First-principles data

Task: estimate the HISS result for Zr₂TiVN₄ [P3m1].
Answer: conventional cell volume 82.54 Å³ and number of formula units Z 1

Q: What does PBE+D3(BJ) give for Zr2S2SeTe [P3m1]?
A: The volume of the conventional unit cell (6 atoms) is 142.6 Å³.

Q: What does rVV10 give for IF [Cmcm]?
A: The volume of the conventional unit cell is 219.1 Å³, the number of atoms in the cell is 8 and the volume per atom is 27.38 Å³.

Task: estimate the LDA result for Li₂PdI₆ [I4/mmm].
Answer: unit cell volume 571.3 Å³ and number of formula units Z 2

Task: estimate the r2SCAN result for NbSiSb [Pnma].
Answer: cell volume V (12 atoms) 220.9 Å³

Task: estimate the r²SCAN+rVV10 result for ThW6Te8 [R-3].
Answer: unit cell volume (hexagonal axes) 1120 Å³ and number of atoms in the cell 45

Task: estimate the r2SCAN result for ZnSeI₄ [I4̄].
Answer: conventional cell volume (Z = 2) 460.4 Å³

Q: What does HSE06 give for Y₂GeO₅ [C2/c]?
A: The unit-cell volume (Z = 12) is 1432 Å³ and the volume per atom is 14.92 Å³.

Q: What does r²SCAN+U give for FrNiFeF₆ [Imma]?
A: The unit-cell volume (Z = 4) is 564.8 Å³ and the volume per atom is 15.69 Å³.

Task: estimate the optB88-vdW result for Ru₃Ag₂Cu₂ [I4mm].
Answer: unit cell volume (Z = 2) 202.9 Å³

Q: What does r²SCAN+rVV10 give for CsCdRhBr₆ [P312]?
A: The conventional cell volume is 322.3 Å³ and the number of atoms in the cell is 9.

Task: estimate the HSE03+SOC result for SrCaZr₂O₆ [Imm2].
Answer: conventional cell volume (20 atoms) 268.7 Å³

Task: estimate the r²SCAN+rVV10 result for BaMnSbAs [Imm2].
Answer: unit cell volume (16 atoms) 441.8 Å³

Q: What does r²SCAN+rVV10 give for Ta₂WSiTe₆ [Pnma]?
A: The volume of the unit cell (Z = 4) is 1028 Å³.

Q: What does HSE06 give for ZnSnO₃ [Pnc2]?
A: The cell volume V (20 atoms) is 220.5 Å³ and the volume per atom is 11.02 Å³.

Q: What does MACE-MPA-0 (machine-learned potential) give for Ga3AlN4 [Pm]?
A: The unit cell volume is 91.52 Å³, the number of atoms in the cell is 8 and the volume per atom is 11.44 Å³.